When WMo3Se8 (Imm2) is calculated with PBE+D3(BJ), the unit cell volume (24 atoms) is 474.5 Å³.
We ran r2SCAN+rVV10 on MgZn4Se3Te2 (R3m) and found that its unit cell volume (hexagonal axes) is 765.4 Å³ and its number of formula units Z is 3.
When wurtzite-derived Zn2PN3 is calculated with PBE0, the unit cell volume (24 atoms) is 251.3 Å³.
When Mo4WRu (P4/mmm) is calculated with DFT-r2SCAN, the unit cell volume is 92.42 Å³, the number of atoms in the cell is 6 and the volume per atom is 15.40 Å³.
When Ga4GeSb2Te (I-42m) is calculated with DFT (LDA), the unit cell volume (16 atoms) is 427.0 Å³.
When MgHgZn3S5 (R3m) is calculated with MACE-MPA-0 (machine-learned potential), the unit cell volume (hexagonal axes, 30 atoms) is 663.2 Å³.
We ran r2SCAN+U+rVV10 on Tl2MnIn2Cl6 (C2/m) and found that its unit cell volume is 666.6 Å³ and its number of atoms in the cell is 22.
We ran DFT-r2SCAN on BaAgZn2 (R-3m) and found that its unit cell volume (hexagonal axes, Z = 3) is 307.9 Å³.